Computed values

Task: estimate the PBEsol+DMFT at 600 K result for TiMnLiO$_4$ in C2/c, monoclinic.
Answer: percentage of magnetic-ion-derived states at the poorer edge of the DMFT gap E$_g$, reported as 0 if E$_g$ is zero or set by a wide band 16 % and mean long-time local moment on manganese in dynamical mean-field theory 3.9 Bohr magnetons

Task: estimate the PBEsol+DMFT at 600 K with a fixed double counting result for Ir$_5$VSc$_2$B$_2$ in P4/mbm, tetragonal (double counting: fixed, kelvin: 600).
Answer: percentage of magnetic-ion-derived states at the poorer edge of the DMFT gap E$_g$, reported as 0 if E$_g$ is zero or set by a wide band 0.0 %

Task: estimate the PBEsol+DMFT at 600 K with a fixed double counting result for Ni$_2$P in P-62m, hexagonal.
Answer: percentage of magnetic-ion-derived states at the poorer edge of the DMFT gap E$_g$, reported as 0 if E$_g$ is zero or set by a wide band 0.0 %

Q: What does PBEsol+DMFT at 600 K give for CrLuO$_3$ in R3c, rhombohedral (double counting: following, kelvin: 600)?
A: The percentage of magnetic-ion-derived states at the poorer edge of the DMFT gap E$_g$, reported as 0 if E$_g$ is zero or set by a wide band is 79 % and the mean long-time local moment on chromium in dynamical mean-field theory is 2.9 Bohr magnetons.

Q: What does PBEsol+DMFT at 600 K with U = 5.6 eV and a fixed double counting give for Ti6Mn7H3 in R32 (u: 5.6, double counting: fixed, kelvin: 600)?
A: The percentage of magnetic-ion-derived states at the poorer edge of the DMFT gap E$_g$, reported as 0 if E$_g$ is zero or set by a wide band is 0.0 %.

Task: estimate the PBEsol+DMFT at 600 K with a fixed double counting result for Ir$_2$Co$_2$Fe in P6$_3$/mmc, hexagonal (double counting: fixed, kelvin: 600).
Answer: percentage of magnetic-ion-derived states at the poorer edge of the DMFT gap E$_g$, reported as 0 if E$_g$ is zero or set by a wide band 0.0 %

Q: What does PBEsol+DMFT at 600 K with a fixed double counting give for PdCo$_5$ in P4/nmm, tetragonal?
A: The percentage of magnetic-ion-derived states at the poorer edge of the DMFT gap E$_g$, reported as 0 if E$_g$ is zero or set by a wide band is 0.0 % and the mean long-time local moment on cobalt in dynamical mean-field theory is 1.2 Bohr magnetons.

Task: estimate the PBEsol+DMFT at 600 K result for double perovskite WCoCa$_2$O$_6$.
Answer: percentage of magnetic-ion-derived states at the poorer edge of the DMFT gap E$_g$, reported as 0 if E$_g$ is zero or set by a wide band 3 % and mean long-time local moment on cobalt in dynamical mean-field theory 2.8 Bohr magnetons

Q: What does PBEsol+DMFT at 600 K give for GaMnSr$_2$O$_5$ in P4/nmm, tetragonal (double counting: following, kelvin: 600)?
A: The percentage of magnetic-ion-derived states at the poorer edge of the DMFT gap E$_g$, reported as 0 if E$_g$ is zero or set by a wide band is 58 % and the mean long-time local moment on manganese in dynamical mean-field theory is 3.9 Bohr magnetons.

Task: estimate the PBEsol+DMFT at 600 K with a fixed double counting result for FeB3 in C2/m (double counting: fixed, kelvin: 600).
Answer: percentage of magnetic-ion-derived states at the poorer edge of the DMFT gap E$_g$, reported as 0 if E$_g$ is zero or set by a wide band 0.0 %

Q: What does PBEsol+DMFT at 1200 K give for BeMnCl4 in I-4 (double counting: following, kelvin: 1200)?
A: The percentage of magnetic-ion-derived states at the poorer edge of the DMFT gap E$_g$, reported as 0 if E$_g$ is zero or set by a wide band is 38 %.

Task: estimate the PBEsol+DMFT at 600 K with a fixed double counting result for Zr5Mn5Si5H3 in Pmmn (double counting: fixed, kelvin: 600).
Answer: percentage of magnetic-ion-derived states at the poorer edge of the DMFT gap E$_g$, reported as 0 if E$_g$ is zero or set by a wide band 0.0 %